Simulation summary

Formula  Space group  Method  Remark  Result
NaGe$_{2}$O$_{2}$(AsO$_{4}$)  C2/c, #15  r2SCAN meta-GGA  -  volume 12.8 Å³/atom
K$_{2}$LiMnCl$_{6}$  P$\bar{3}$m1, #164  r2SCAN meta-GGA  -  Curie Weiss temperature 255 K
In$_{2}$B$_{2}$P$_{3}$As  P$\bar{4}$m2, #115  DFT (PBEsol)  without LO-TO splitting  highest zone-center phonon 619 cm-1
Zr$_{3}$GeC$_{2}$  P6$_{3}$/mmc, #194  r2SCAN meta-GGA  -  states at the Fermi level per eV per atom of its element (Zr 4d) 0.39; states at the Fermi level per eV per atom of its element (Ge 4s) 0.014; states at the Fermi level per eV per atom of its element (Ge 4p) 0.22; states at the Fermi level per eV per atom of its element (C 2p) 0.064